{"compound": "Ba2GeSe2S2", "space_group": "Ama2, no. 40", "method": "PBEsol, with HSE06's band energies", "hole transport relaxation time τh [fs]": 9, "mobility of holes along the most favourable axis, computed using full matrix elements [cm²/(V s)]": 22, "magnitude of the Seebeck coefficient at a hole concentration of 10¹⁸ cm⁻³ in that model [uV/K]": 480, "hole DOS effective mass from the HSE06 band structure [m_e]": 0.94, "electron mobility weighted by the density-of-states effective mass to the power 3/2 [cm²/(V s)]": 12, "μ(m*_DOS/m0)^(3/2) for holes [cm²/(V s)]": 14}
{"compound": "ZrMnSi2", "space_group": "Pbam, no. 55", "method": "DFT (r2SCAN)", "avg. Bader vol. (Zr) [Å³]": 13.6, "avg. Bader vol. (Mn) [Å³]": 11.9, "avg. Bader vol. (Si) [Å³]": 17.0}
{"compound": "UAu2", "space_group": "P6/mmm, no. 191", "system": "dilute W solute", "method": "DFT (r2SCAN)", "remark": "it replaces U", "solution energy at the solubility limit [eV]": 2.17, "misfit volume ΔV [Å³ per solute atom]": -3.9, "solute magnetic moment [Bohr magnetons]": 0.6}
{"compound": "HfTeSe4", "space_group": "P2/m, no. 10", "method": "HSE06+D3", "theoretical minimum direct band gap [eV]": 1.06, "density [g/cc]": 6.89, "energy relative to the most stable decomposition products [meV per atom]": 71}
{"compound": "hafnium triselenide (HfSe3)", "space_group": "P21/m, no. 11", "system": "antimony-for-selenium substitution, site 2e at 0.61 0.25 0.83", "method": "r2SCAN+rVV10 with HSE06 band edges", "zero-phonon energy for hole capture at a centre of charge -1 [eV]": 0.75, "relaxation energy for hole capture in charge state -1 [eV]": 0.20, "average phonon energy for hole capture in charge state -1 [meV]": 16, "lower limit of the Huang-Rhys parameter for hole capture at q = -1": 12.0, "classical hole capture barrier (q = -1) [eV]": 0.39, "Eem (radiative h⁺ capture, initial charge -1) [eV]": 0.56}
{"compound": "Heusler YbNi2Sn", "method": "DFT (r2SCAN)", "ωp [eV]": 3.71, "root-mean-square Fermi velocity [×10⁵ m/s]": 1.96, "transport spin polarisation [%]": 49}
{"compound": "Cu2ZnO3", "space_group": "Pmmn, no. 59", "method": "DFT (r2SCAN)", "maximum phonon wavenumber [cm⁻¹]": 580, "highest zone-centre LO frequency [cm⁻¹]": 580, "average phonon frequency [cm⁻¹]": 302, "Debye temperature from the mean phonon frequency [K]": 579, "maximum phonon gap [cm⁻¹]": 0, "E_ZPE [meV per atom]": 56.1}
{"compound": "C14H14N2O4Zn", "space_group": "P-1, no. 2", "method": "r2SCAN+rVV10", "average electron effective mass [m_e]": 5.80}
{"compound": "RbNdW2O8", "space_group": "C2/c", "method": "DFT (r2SCAN)", "remark": "without LO-TO splitting", "top zone-centre optical mode [cm⁻¹]": 940}
{"compound": "Zr4O5N2", "space_group": "P1, no. 1", "method": "r2SCAN shifted to the HSE06 gap", "RI at 589 nm (close to the ab-plane normal)": 2.40, "index of refraction at 589 nm for light polarized 48° from the c-axis": 2.44, "n (λ = 589 nm, E at 32° to a)": 2.46}
{"compound": "W3Al", "space_group": "Pm-3n", "system": "(211) surface, ending in W over WAl", "method": "DFT (r2SCAN)", "outward relaxation of surface W atoms relative to the slab center [angstrom]": -0.25}
{"compound": "Cs2Cd(SeO3)2", "space_group": "R-3m", "method": "hybrid DFT (HSE06)", "theoretical VBM–CBM gap [eV]": 5.3}
{"compound": "AlB3Sb3As", "space_group": "Pm, no. 6", "method": "optB88-vdW", "formation energy from the elements [eV/atom]": 0.3}
{"compound": "PrRh3C", "space_group": "Pm-3m, no. 221", "method": "DFT (r2SCAN)", "real permittivity ε′ at 633 nm": 15, "Im(ε) at 633 nm": 20}
{"compound": "CuCdAlTe3", "space_group": "Cm, no. 8", "system": "indium-for-cadmium substitution, in the growth that favours it most", "method": "r2SCAN+rVV10 with HSE06 band edges", "E_form at the VBM (q = +1) [eV]": -0.15, "E_form at the VBM (q = -1) [eV]": 2.33}
{"compound": "NiSn", "space_group": "P6/mmm, no. 191", "method": "DFT (r2SCAN)", "total magnetic moment per atom [μB per atom]": 0.0}
{"compound": "Y3Rh4Zn4", "space_group": "Immm, no. 71", "method": "DFT (r2SCAN)", "ρλ along the worst axis [×10⁻¹⁶ Ω m²]": 31.0}
{"compound": "MnNi4Zn3", "space_group": "R-3m, no. 166", "method": "DFT (r2SCAN)", "theoretical VBM–CBM gap [eV]": 0.0}
{"compound": "indium orthotantalate (InTaO4)", "space_group": "Pnc2, no. 30", "method": "DFT (r2SCAN)", "upper limit of the energy barrier to polarisation reversal [meV per atom]": 78.7, "upper bound on the polar well depth [meV per atom]": 78.7, "upper limit of the intrinsic coercive field [MV/cm]": 219, "E_nonpolar − E_polar [meV per atom]": 78.7}
{"compound": "stranskiite (CuZn2(AsO4)2)", "method": "DFT (r2SCAN)", "single-axis rms displacement u_rms (Cu, 0 K) [angstrom]": 0.042, "single-axis rms displacement u_rms (Zn, 0 K) [angstrom]": 0.044, "single-axis rms displacement u_rms (As, 0 K) [angstrom]": 0.035, "single-axis rms displacement u_rms (O, 0 K) [angstrom]": 0.058}
{"compound": "K3Mo2O6F3", "space_group": "P63/mmc, no. 194", "method": "hybrid DFT (HSE06)", "theoretical VBM–CBM gap [eV]": 5.3}
{"compound": "La2Ni4SnSb3", "space_group": "P-4m2, no. 115", "method": "DFT (r2SCAN)", "Sb 5p partial density of states at the Fermi level per eV per Sb atom": 0.32}
{"compound": "Cu2MnSiSe4", "space_group": "I-42m", "method": "DFT (r2SCAN)", "total magnetic moment per atom [μB per atom]": 0.0}
{"compound": "Cu5Te4", "space_group": "Pmm2, no. 25", "method": "DFT (r2SCAN)", "rms Fermi velocity [10⁵ m/s]": 5.63, "Drude plasma frequency for E ∥ a [eV]": 4.61, "plasma frequency for light polarized along b [eV]": 4.51, "c-axis plasma frequency [eV]": 2.49}